{"formula": "triclinic BaSrBiSbO₆", "sg": "P-1", "xc": "r²SCAN", "elastic stiffness C11 [GPa]": 210, "elastic stiffness C12 [GPa]": 109, "elastic stiffness C13 [GPa]": 93.7, "elastic stiffness C22 [GPa]": 206, "elastic stiffness C23 [GPa]": 77.6, "elastic stiffness C33 [GPa]": 222}
{"formula": "orthorhombic Ag₂HgSI₂", "sg": "Cmc2₁", "xc": "r2SCAN+rVV10", "elastic stiffness C44 [GPa]": 2.4, "elastic stiffness C55 [GPa]": 6.5, "elastic stiffness C66 [GPa]": 6.1}
{"formula": "monoclinic ScHf₃Pt₄", "sg": "Pm", "xc": "r²SCAN", "elastic stiffness C46 [GPa]": 1.9}
{"formula": "monoclinic Ba₂AlSn₃", "sg": "Cm", "xc": "r²SCAN", "elastic stiffness C44 [GPa]": 42.3, "elastic stiffness C55 [GPa]": 26.1, "elastic stiffness C66 [GPa]": 17.2, "elastic stiffness C15 [GPa]": -16.8, "elastic stiffness C25 [GPa]": 3.0, "elastic stiffness C35 [GPa]": -3.6}
{"formula": "tetragonal Ti₄NbBi₄", "sg": "I4/m", "xc": "r²SCAN", "elastic stiffness C11 [GPa]": 77.7, "elastic stiffness C12 [GPa]": 66.4, "elastic stiffness C13 [GPa]": 37.5, "elastic stiffness C33 [GPa]": 110, "elastic stiffness C44 [GPa]": 40.8, "elastic stiffness C66 [GPa]": 28.5}
{"formula": "rhombohedral CoAl₃O₆", "sg": "R3", "xc": "r2SCAN+U", "elastic stiffness C11 [GPa]": 488, "elastic stiffness C12 [GPa]": 159, "elastic stiffness C13 [GPa]": 143, "elastic stiffness C33 [GPa]": 474, "elastic stiffness C44 [GPa]": 165, "elastic stiffness C14 [GPa]": 8.1}
{"formula": "monoclinic Mg₄In₂Ga₅", "sg": "P2/m", "xc": "r²SCAN", "elastic stiffness C11 [GPa]": 61.3, "elastic stiffness C12 [GPa]": 41.2, "elastic stiffness C13 [GPa]": 53.9, "elastic stiffness C22 [GPa]": 61.7, "elastic stiffness C23 [GPa]": 51.4, "elastic stiffness C33 [GPa]": 53.3}
{"formula": "triclinic BaCoS₂", "sg": "P-1", "xc": "r²SCAN", "elastic stiffness C11 [GPa]": 78.2, "elastic stiffness C12 [GPa]": 29.7, "elastic stiffness C13 [GPa]": 61.9, "elastic stiffness C22 [GPa]": 107, "elastic stiffness C23 [GPa]": 15.1, "elastic stiffness C33 [GPa]": 85.4}
{"formula": "C14H24CuN2O10S4", "sg": "P-1", "xc": "r2SCAN+rVV10", "elastic stiffness C24 [GPa]": 7.7, "elastic stiffness C25 [GPa]": 5.7, "elastic stiffness C26 [GPa]": 4.5, "elastic stiffness C34 [GPa]": -1.0, "elastic stiffness C35 [GPa]": -1.9, "elastic stiffness C36 [GPa]": -1.2}
{"formula": "monoclinic CrPtGa", "sg": "Cm", "xc": "r²SCAN", "elastic stiffness C46 [GPa]": 11.2}
{"formula": "La4RuZn2", "sg": "C2/m", "xc": "r²SCAN", "elastic stiffness C11 [GPa]": 51.6, "elastic stiffness C12 [GPa]": 31.4, "elastic stiffness C13 [GPa]": 30.1, "elastic stiffness C22 [GPa]": 72.9, "elastic stiffness C23 [GPa]": 43.3, "elastic stiffness C33 [GPa]": 50.5}
{"formula": "rhombohedral LaMgPdCu", "sg": "R3m", "xc": "r²SCAN", "elastic stiffness C11 [GPa]": 108, "elastic stiffness C12 [GPa]": 53.0, "elastic stiffness C13 [GPa]": 45.5, "elastic stiffness C33 [GPa]": 89.9, "elastic stiffness C44 [GPa]": 23.4, "elastic stiffness C14 [GPa]": -3.7}
{"formula": "rhombohedral MgGa₂TiO₆", "sg": "R3", "xc": "r²SCAN", "elastic stiffness C15 [GPa]": 7.2}
{"formula": "monoclinic ZnFe₂(SeO₃)₄", "sg": "Pc", "xc": "r2SCAN+U", "elastic stiffness C46 [GPa]": -0.8}
{"formula": "orthorhombic CaMg₅In₂", "sg": "Immm", "xc": "r²SCAN", "elastic stiffness C11 [GPa]": 37.7, "elastic stiffness C12 [GPa]": 33.4, "elastic stiffness C13 [GPa]": 31.9, "elastic stiffness C22 [GPa]": 75.6, "elastic stiffness C23 [GPa]": 25.3, "elastic stiffness C33 [GPa]": 75.2}
{"formula": "orthorhombic KAs", "sg": "P2₁2₁2₁", "xc": "r2SCAN+rVV10 and r2SCAN", "elastic stiffness C11 [GPa]": 42.2, "elastic stiffness C12 [GPa]": 12.3, "elastic stiffness C13 [GPa]": 13.5, "elastic stiffness C22 [GPa]": 31.6, "elastic stiffness C23 [GPa]": 11.2, "elastic stiffness C33 [GPa]": 35.6}
{"formula": "hexagonal magnesium nitride (Mg₃N₂)", "sg": "P6₃/mmc", "xc": "r²SCAN", "elastic stiffness C11 [GPa]": 223, "elastic stiffness C12 [GPa]": 93.2, "elastic stiffness C13 [GPa]": 50.0, "elastic stiffness C33 [GPa]": 220, "elastic stiffness C44 [GPa]": 90.8}
{"formula": "monoclinic Ti₅WC₅", "sg": "C2/m", "xc": "r²SCAN", "elastic stiffness C44 [GPa]": 152, "elastic stiffness C55 [GPa]": 180, "elastic stiffness C66 [GPa]": 150, "elastic stiffness C15 [GPa]": -16.6, "elastic stiffness C25 [GPa]": 0.7, "elastic stiffness C35 [GPa]": 14.8}
{"formula": "Ta3Nb3Sb2", "sg": "Pmm2", "xc": "r²SCAN", "elastic stiffness C44 [GPa]": 72.9, "elastic stiffness C55 [GPa]": 70.9, "elastic stiffness C66 [GPa]": 71.8}
{"formula": "half-Heusler ScNiSb", "xc": "r²SCAN", "elastic stiffness C11 [GPa]": 218, "elastic stiffness C12 [GPa]": 60.4, "elastic stiffness C44 [GPa]": 71.4}
{"formula": "orthorhombic Sc₅SeS₄", "sg": "Immm", "xc": "r²SCAN", "elastic stiffness C44 [GPa]": 35.9, "elastic stiffness C55 [GPa]": 105, "elastic stiffness C66 [GPa]": 36.0}
{"formula": "triclinic K₃Os(SO₂)(CN)₄·H₂O", "sg": "P-1", "xc": "r2SCAN+rVV10", "elastic stiffness C45 [GPa]": -1.3, "elastic stiffness C46 [GPa]": 1.2, "elastic stiffness C56 [GPa]": 1.8}
{"formula": "FeCu3Al4", "sg": "P4/mmm", "xc": "r²SCAN", "elastic stiffness C11 [GPa]": 198, "elastic stiffness C12 [GPa]": 101, "elastic stiffness C13 [GPa]": 116, "elastic stiffness C33 [GPa]": 164, "elastic stiffness C44 [GPa]": 115, "elastic stiffness C66 [GPa]": 121}
{"formula": "monoclinic ZnNiAlO₄", "sg": "C2/c", "xc": "r2SCAN+U", "elastic stiffness C46 [GPa]": -2.2}
{"formula": "monoclinic La₃Co₂Ga₃", "sg": "C2/m", "xc": "r²SCAN", "elastic stiffness C46 [GPa]": -2.0}
{"formula": "triclinic W₄PCl₁₁", "sg": "P1", "xc": "r2SCAN+U+rVV10", "elastic stiffness C11 [GPa]": 19.7, "elastic stiffness C12 [GPa]": 15.1, "elastic stiffness C13 [GPa]": 9.7, "elastic stiffness C22 [GPa]": 23.5, "elastic stiffness C23 [GPa]": 11.5, "elastic stiffness C33 [GPa]": 47.2}
{"formula": "monoclinic BaMoTeO₅F₂", "sg": "P2₁/c", "xc": "r²SCAN", "elastic stiffness C46 [GPa]": -0.2}
{"formula": "Sr2Pd2Ga3", "sg": "C2/m", "xc": "r²SCAN", "elastic stiffness C44 [GPa]": 41.8, "elastic stiffness C55 [GPa]": 13.2, "elastic stiffness C66 [GPa]": 7.0, "elastic stiffness C15 [GPa]": -11.0, "elastic stiffness C25 [GPa]": 4.9, "elastic stiffness C35 [GPa]": 4.1}
{"formula": "PtP2O7", "sg": "P-1", "xc": "r²SCAN", "elastic stiffness C24 [GPa]": -1.9, "elastic stiffness C25 [GPa]": 24.2, "elastic stiffness C26 [GPa]": -23.7, "elastic stiffness C34 [GPa]": 2.8, "elastic stiffness C35 [GPa]": -4.4, "elastic stiffness C36 [GPa]": -30.1}
{"formula": "Er3Ag3Ga8", "sg": "Immm", "xc": "r²SCAN", "elastic stiffness C44 [GPa]": 62.0, "elastic stiffness C55 [GPa]": 47.4, "elastic stiffness C66 [GPa]": 69.5}
{"formula": "trigonal Nb₄Ga₂CN", "sg": "P-3m1", "xc": "r²SCAN", "elastic stiffness C11 [GPa]": 293, "elastic stiffness C12 [GPa]": 119, "elastic stiffness C13 [GPa]": 165, "elastic stiffness C33 [GPa]": 306, "elastic stiffness C44 [GPa]": 134, "elastic stiffness C14 [GPa]": 10.1}
{"formula": "triclinic CaVF₆", "sg": "P-1", "xc": "r2SCAN+U", "elastic stiffness C24 [GPa]": 15.0, "elastic stiffness C25 [GPa]": -6.4, "elastic stiffness C26 [GPa]": -0.6, "elastic stiffness C34 [GPa]": -0.5, "elastic stiffness C35 [GPa]": -0.7, "elastic stiffness C36 [GPa]": 0.6}